Calculated properties

## Y3HgSe2 (P-3m1)
r2SCAN+rVV10 results
unit cell volume: 150.1 Å³
number of formula units Z: 1

## Hg3Zn3TeS2Se3 (P31m)
GGA-PBE results
unit cell volume (12 atoms): 319.5 Å³

## RbKO (F-43m)
r²SCAN results
unit cell volume (12 atoms): 283.1 Å³
volume per atom: 23.59 Å³

## RbK2CeBr6 (P2_1/c)
r2SCAN+U results
unit cell volume (20 atoms): 781.2 Å³

## SrAg3 (P6_3/mmc)
LDA results
unit cell volume: 179.0 Å³
number of formula units Z: 2
volume per atom: 22.38 Å³

## CdIn4As4Se (R3m)
HSE06 results
unit cell volume (hexagonal axes): 858.5 Å³
number of atoms in the cell: 30

## PtNiO4 (P2/m)
HSE06+D3(BJ) results
unit cell volume (Z = 1): 63.45 Å³

## Na3Li4Sn2 (P-3m1)
r²SCAN results
unit cell volume: 197.2 Å³
number of formula units Z: 1

## TaNbWMo (F-43m)
PET-OMat-S (machine-learned potential) results
unit cell volume: 272.1 Å³
number of formula units Z: 4

## K4MgF6 (R-3c)
r²SCAN results
unit cell volume (hexagonal axes): 1079 Å³
number of formula units Z: 6

## Sr4RhPt (C2/c)
SevenNet-l3i5 (machine-learned potential) results
unit cell volume: 804.3 Å³
number of atoms in the cell: 24

## In2Ga3P5 (Imm2)
r2SCAN+D4 results
unit cell volume: 441.6 Å³
number of formula units Z: 2

## BaPt2Al3 (C2/m)
r²SCAN results
unit cell volume: 765.0 Å³
number of formula units Z: 6
volume per atom: 21.25 Å³

## body-centered tetragonal elemental tin (I4/mmm)
GGA-PBEsol results
unit cell volume (2 atoms): 52.42 Å³

## HfZrGe2O8 (Cmmm)
r²SCAN results
unit cell volume: 264.8 Å³
number of formula units Z: 2

## CsMnTiOF5 (Imma)
r2SCAN+U results
unit cell volume (36 atoms): 582.5 Å³